| Crystal | Space group | Theory | Remark | Result |
|---|---|---|---|---|
| tetragonal Mo2Si | I4/mcm | r2SCAN+SOC | - | unit-cell volume 173.1 Å³; number of formula units Z 4 |
| orthorhombic BiMnO3 | - | GGA-PBE | - | unit-cell volume (Z = 4) 249.6 Å³ |
| hexagonal WGaAl4 | P6322 | r²SCAN | - | volume of the conventional unit cell 181.4 Å³; number of formula units Z 2 |
| hexagonal Nb2MnCo3 | P63/mmc | r²SCAN | - | cell volume (12 atoms) 158.4 Å³ |
| triclinic CuAgHgGeS3Te | P1 | GGA-PBEsol | - | volume of the unit cell 182.1 Å³; number of atoms in the cell 8; volume per atom 22.76 Å³ |
| tetragonal Cs2CaMgSb2 | P-4m2 | r²SCAN | - | volume of the unit cell (Z = 1) 240.3 Å³ |
| orthorhombic ScIn2Te4 | Imma | GGA-PBEsol | - | unit cell volume 908.6 Å³; number of atoms in the cell 28; volume per atom 32.45 Å³ |
| SrPt3B | P4mm | r²SCAN | - | volume of the conventional unit cell 82.95 Å³; number of formula units Z 1 |
| monoclinic Zr2SSe2Te | Pm | PBE+D3(BJ) | - | unit cell volume 151.2 Å³; number of atoms in the cell 6 |
| orthorhombic NbMo2W | Ama2 | vdW-DF3-opt2 | - | cell volume 262.0 Å³; number of atoms in the cell 16; volume per atom 16.37 Å³ |
| TiV5 | P2/m | r2SCAN+SOC | - | unit cell volume (Z = 1) 83.31 Å³; volume per atom 13.89 Å³ |
| monoclinic In3BN2SbP | Cm | HSE | - | cell volume V 296.5 Å³; number of atoms in the cell 16 |
| triclinic La3IrAg | P-1 | r²SCAN | - | cell volume V (10 atoms) 295.9 Å³ |
| triclinic C18H12N2Se2 | P-1 | HSE06+D3(BJ) | doubtful: it relaxed to a cell whose proportions differ from the given one's by over 8% | unit cell volume 366.2 Å³; number of formula units Z 1 |
| rhombohedral AgZnIn2 | R-3m | HSE | - | unit cell volume (hexagonal axes, Z = 3) 251.3 Å³; volume per atom 20.94 Å³ |
| trigonal Ir2AgCuAl12 | P3m1 | PET-MAD-S 1.6 (machine-learned potential) | - | cell volume V 253.2 Å³; number of atoms in the cell 16 |
| monoclinic AgFe4F14 | C2/c | r2SCAN+U | - | volume of the unit cell 1002 Å³; number of atoms in the cell 76 |
| hexagonal V2CPb | P63/mmc | r²SCAN | - | cell volume V (Z = 2) 114.4 Å³; volume per atom 14.30 Å³ |
| monoclinic Li3GaI6 | C2/m | r2SCAN+rVV10 | - | unit cell volume (Z = 4) 1481 Å³ |
| InAl3N3P | P3m1 | vdW-DF3-opt1 | - | unit-cell volume (Z = 1) 112.1 Å³; volume per atom 14.02 Å³ |
| tetragonal Cd2SeTe | P-4m2 | GGA-PBEsol | - | unit cell volume 123.4 Å³; number of formula units Z 1 |
| β-HgS | - | Stillinger-Weber (force field) | - | unit cell volume (Z = 4) 201.0 Å³ |
| trigonal In3Ga3B2N8 | P3m1 | MACE-MPA-0 (machine-learned potential) | - | unit cell volume 188.1 Å³; number of atoms in the cell 16 |
| Ni(CN)2 | Fmm2 | r²SCAN | - | conventional cell volume 325.2 Å³; number of atoms in the cell 20 |
| tetragonal La2Bi | I4/mmm | CHGNet 0.3.0 (machine-learned potential) | - | volume of the conventional unit cell (12 atoms) 419.8 Å³ |
| rhombohedral HoB3O6 | R-3 | r2SCAN+rVV10 | - | unit-cell volume (hexagonal axes, Z = 6) 652.8 Å³ |
| tetragonal DyCuOSe | P4/nmm | r²SCAN | not the ground state | unit cell volume 132.1 Å³; number of atoms in the cell 8 |
| CaAg11Zn | C2/m | r²SCAN | - | cell volume V 483.9 Å³; number of atoms in the cell 26 |
| triclinic Ba6ZnCo5Si6O24 | P1 | r2SCAN+U | - | cell volume V (42 atoms) 627.5 Å³ |
| Mg4SiN4 | Cmcm | r²SCAN | - | unit cell volume (Z = 4) 405.0 Å³ |
| rhombohedral Pb3SnS3Se | R3m | PET-OMAD-S (machine-learned potential) | - | unit cell volume (hexagonal axes, Z = 3) 620.0 Å³ |
| tetragonal Mg15BeSi16As32 | P-4 | r2SCANh | - | unit cell volume (64 atoms) 1471 Å³ |